First-principles data

1. CuZnAlSe₃ (space group Cm): r²SCAN cell volume 264.2 Å³, number of atoms in the cell 12
2. Mg₅STe₄ (space group I-4m2): r²SCAN cell volume 622.2 Å³, number of atoms in the cell 20
3. C15 CsBi₂: BLYP cell volume 1044 Å³, number of atoms in the cell 24
4. NiPO₃ (space group R3m): CHGNet 0.3.0 (machine-learned potential) (remark: doubtful: it relaxed to a cell whose proportions differ from the given one's by over 8%) cell volume (hexagonal axes) 236.4 Å³, number of atoms in the cell 15, volume per atom 15.76 Å³
5. BeHgSi₂P₄ (space group I-4): HSE cell volume 299.8 Å³, number of atoms in the cell 16, volume per atom 18.74 Å³
6. CsRbMnI₆ (space group F-43m): r²SCAN cell volume (36 atoms) 1495 Å³
7. NaTi₁₇Ta₃C₁₄O₁₀ (space group P-3m1): r²SCAN cell volume (45 atoms) 504.9 Å³, volume per atom 11.22 Å³
8. MgGaAlSnN₄ (space group P-42₁c): r²SCAN cell volume 789.8 Å³, number of formula units Z 8, volume per atom 12.34 Å³
9. Ga3PAs2 (space group Cmc21): MACE-MPA-0+D3(BJ) (machine-learned potential) cell volume (24 atoms) 529.2 Å³, volume per atom 22.05 Å³
10. CaHfMoO₆ (space group P2₁2₁2): r2SCAN+rVV10 cell volume (Z = 2) 230.2 Å³, volume per atom 12.79 Å³
11. W2TeS3 (space group Imm2): r2SCAN+rVV10 cell volume (24 atoms) 494.2 Å³
12. In₅Sb₃Te₃ (space group Pmm2): PET-MAD-S 1.6 (machine-learned potential) cell volume 400.5 Å³, number of formula units Z 1